First-principles data

According to r²SCAN+U, LuMnF5 in C2/c has a fluorine 2p occupation number per atom of 5.6 and an occupied F 2p band centre relative to the VBM of -4.16 eV.
At the r²SCAN with HSE06 band edges level, the Sᵢ defect in B3 beryllium sulfide shows a (2+/+) defect level above the top of the valence band of 0.38 eV, a (2+/+) defect level below the bottom of the conduction band of 3.71 eV, a (+/0) defect level above the top of the valence band of 0.88 eV and a (+/0) defect level below the bottom of the conduction band of 3.21 eV.
At the r2SCAN level, Zn₂LaPN₄ in #121 shows a modulus of elasticity in shear of 79.6 GPa, a Young's modulus E of 206 GPa, a Poisson's ratio of 0.29, a density of 6.20 g cm⁻³, a bulk modulus (K) of 156 GPa and a universal anisotropy index A^U of 1.2.
According to optPBE-vdW, L12 GaFe₃ (uniaxial [111] strain of -0.75%) has a total magnetic moment per atom of 1.74 Bohr magnetons per atom.
At the r2SCAN level, K2CuP2O7 in Pnma shows a B/G of 1.95, a longitudinal speed of sound of 4.58 km/s, a sound velocity vT (shear mode) of 2.53 km/s, an average speed of sound of 2.81 km/s, a Debye temperature θD of 341 K and a κL,min of 0.89 W/m-K.
According to r²SCAN+rVV10, GaZnCsBr₄ in #11 has a CBM effective mass of 0.96 m_e.
At the WC level, Cu₅Ca in #216 (in the unit cell of LaCu₅) shows a DOS near EF (about ±0.2 eV) of 0.487 states/eV per atom.
According to HSEsol, Ni₄Pt₃Ge₄ in #156 has a DOS near EF (about ±0.4 eV) of 0.314 states/eV per atom.